Calculated properties

DFT-HSE06 run on scheelite-type RbO4I, (001) slab, t_film = 9.7 Å finished: surface ionization energy = 9.02 eV
DFT-r2SCAN run on In4NPSb2 in P3m1, no. 156 finished: density of states within about 0.2 eV of the Fermi level = 0.156 states/eV per atom
DFT-r2SCAN run on In3Rh in P42/mnm, no. 136, neutral In monovacancy (V(In)), Wyckoff 4c, x = 0, y = 0.5, z = 0, indium-rich finished: formation energy = 0.76 eV
DFT-r2SCAN run on Sr4TiTa3O12 in Im-3m finished: width of the clear window above the lowest plasmon = 0.37 eV, width of the hyperbolic range of photon energy = 0.00 eV, chroma C* = 62, lightness L* = 37, redness a* = 55, yellowness b* = 28
PBE0 run on MgO (remark: of the electrons alone, at long wavelengths) finished: refractive index = 1.72, birefringence = 0.000; vs measured: refractive index = 1.74 (mean index)
HSE06+D3 run on Ag2TeI6 in R-3 finished: calculated smallest direct gap = 2.338 eV
DFT-r2SCAN run on Mo3GaC2 in P63/mmc, no spin finished: volume = 12.2 Å³ per atom
DFT-r2SCAN run on ZrMg4N4 in P-1, no. 2, calculated at 600 K finished: median free path (heat carriers) = 23 nm, median speed (heat carriers) = 4.5 km/s, median lifetime (heat carriers) = 3.9 ps
r²SCAN+U+rVV10 shifted to the HSE06 gap run on MnBiO2Cl in P21/m, no. 11 finished: refractive index at long wavelengths = 2.09, electronic permittivity = 4.36, refractive index at 589 nm = 2.15, birefringence at long wavelengths = 0.081, birefringence at 589 nm = 0.093, Abbe number = 24
DFT-r2SCAN run on VRhCuS4 in Imma, no. 74 finished: field gradient Vzz (V) = -3.38 ×10²¹ V/m², field gradient's asymmetry (V) = 0.52, quadrupole coupling size (V) = 4.25 MHz, highest NQR line (V) = 0.884 MHz
DFT-r2SCAN run on VAgRb2Te4 in Fddd, no. 70 finished: shear modulus = 7 GPa, Young's modulus = 17 GPa
r²SCAN, for the best-conducting or the mean polarisation run on ScMg4O5 in R-3m, no. 166 finished: energy of the lowest plasmon for the best-conducting or the mean polarisation = 2.46 eV
DFT-r2SCAN run on NiAcGe in I41md, no. 109 finished: formation energy = -0.68 eV per atom
DFT-HSE06 run on Zr2Ca3O7 in Cmcm, no. 63 finished: calculated least direct gap = 5.04 eV
r²SCAN+rVV10 run on Bi2AuBa in Cmcm, no. 63 finished: states at the Fermi level = 0.38 per eV per atom
Boltzmann equation in PET-OMat, on a structure that the potential relaxed and DFT didn't run on Nb6Cu11O26 in P-1, no. 2, temperature: 300 finished: mean width of the phonons, as a share of their frequency, at 300 K by the Boltzmann equation in a learned potential = 4.41 %, share of the lattice thermal conductivity that is tunnelling between modes at 300 K by the Boltzmann equation in a learned potential = 35.51 %, share of the heat-carrying phonons' scattering that is by four-phonon collisions at 300 K by the Boltzmann equation in a learned potential = 8.9 %, free path beyond which half of the heat is carried at 300 K by the Boltzmann equation in a learned potential = 13.5 nm